DFT results

1. CaLaBiTe [R3m, no. 160], positive charge carriers (holes): HSE06 + spin-orbit coupling peak thermoelectric power factor per relaxation time at 300 K for a thermopower magnitude of 100 μV/K or more 2.6 ×10¹⁰ W/(m K² s)
2. Sr3Ga3TaSi2O14 [P321], electrons: HSE06 + spin-orbit coupling highest power factor normalised by the relaxation time at 300 K 3.5 ×10¹⁰ W/(m K² s), highest power factor normalised by the relaxation time at 600 K 11 ×10¹⁰ W/(m K² s), highest power factor normalised by the relaxation time at 900 K 17 ×10¹⁰ W/(m K² s)
3. Pt2SeS [P-4m2], holes: HSE06 + spin-orbit coupling highest power factor normalised by the relaxation time at 300 K 32 ×10¹⁰ W/(m K² s), highest power factor normalised by the relaxation time at 600 K 76 ×10¹⁰ W/(m K² s), highest power factor normalised by the relaxation time at 900 K 110 ×10¹⁰ W/(m K² s)
4. Sr2Sc2O5 [P4/mmm, no. 123], positive charge carriers (holes): r²SCAN + spin-orbit coupling highest power factor normalised by the relaxation time at 300 K 7.5 ×10¹⁰ W/(m K² s), highest power factor normalised by the relaxation time at 600 K 18 ×10¹⁰ W/(m K² s), highest power factor normalised by the relaxation time at 900 K 36 ×10¹⁰ W/(m K² s)
5. Al(SO4)(OH) [C2/c, no. 15], positive charge carriers (holes): HSE06 + spin-orbit coupling highest power factor normalised by the relaxation time at 300 K 18 ×10¹⁰ W/(m K² s), highest power factor normalised by the relaxation time at 600 K 29 ×10¹⁰ W/(m K² s), highest power factor normalised by the relaxation time at 900 K 34 ×10¹⁰ W/(m K² s)
6. Ba2Ag2AsP [P-6m2], holes: HSE06 + spin-orbit coupling highest power factor normalised by the relaxation time at 300 K 4.5 ×10¹⁰ W/(m K² s), highest power factor normalised by the relaxation time at 600 K 14 ×10¹⁰ W/(m K² s), highest power factor normalised by the relaxation time at 900 K 24 ×10¹⁰ W/(m K² s)
7. BeZnSn2As4 [I-4, no. 82], electron carriers: HSE06 + spin-orbit coupling highest power factor normalised by the relaxation time at 300 K 13 ×10¹⁰ W/(m K² s), highest power factor normalised by the relaxation time at 600 K 49 ×10¹⁰ W/(m K² s), highest power factor normalised by the relaxation time at 900 K 91 ×10¹⁰ W/(m K² s)
8. K2La2Ti3O10 [I4/mmm, no. 139], positive charge carriers (holes): r²SCAN + spin-orbit coupling highest power factor normalised by the relaxation time at 300 K 25 ×10¹⁰ W/(m K² s), highest power factor normalised by the relaxation time at 600 K 37 ×10¹⁰ W/(m K² s), highest power factor normalised by the relaxation time at 900 K 42 ×10¹⁰ W/(m K² s)
9. Y6Ge3S14 [P3, no. 143], electron carriers: HSE06 + spin-orbit coupling highest power factor normalised by the relaxation time at 300 K 9.6 ×10¹⁰ W/(m K² s), highest power factor normalised by the relaxation time at 600 K 16 ×10¹⁰ W/(m K² s), highest power factor normalised by the relaxation time at 900 K 21 ×10¹⁰ W/(m K² s)
10. SnB2S4 [Cccm, no. 66], electron carriers: r²SCAN + spin-orbit coupling highest power factor normalised by the relaxation time at 300 K 14 ×10¹⁰ W/(m K² s), highest power factor normalised by the relaxation time at 600 K 30 ×10¹⁰ W/(m K² s), highest power factor normalised by the relaxation time at 900 K 40 ×10¹⁰ W/(m K² s)
11. LiLa2NbO6 [P21/c], electrons: r²SCAN + spin-orbit coupling highest power factor normalised by the relaxation time at 300 K 7.7 ×10¹⁰ W/(m K² s), highest power factor normalised by the relaxation time at 600 K 15 ×10¹⁰ W/(m K² s), highest power factor normalised by the relaxation time at 900 K 17 ×10¹⁰ W/(m K² s)
12. CuPSe4 [C2/c, no. 15], positive charge carriers (holes): r²SCAN + spin-orbit coupling (remark: The undoped crystal's own electrons and holes change the coefficient by 10 μV/K or more up to 10¹⁸ per cm³ at 600 K and up to 10²⁰ at 900 K, and the second set's often at heavier doping and lower temperature too. Those values, of which some even have their sign reversed, hang on the gap, and on giving electrons and holes the same relaxation time. r2SCAN usually makes a gap too narrow. HSE06 gives these bands a gap of 1.24 eV) highest power factor normalised by the relaxation time at 300 K 14 ×10¹⁰ W/(m K² s), highest power factor normalised by the relaxation time at 600 K 21 ×10¹⁰ W/(m K² s), highest power factor normalised by the relaxation time at 900 K 25 ×10¹⁰ W/(m K² s)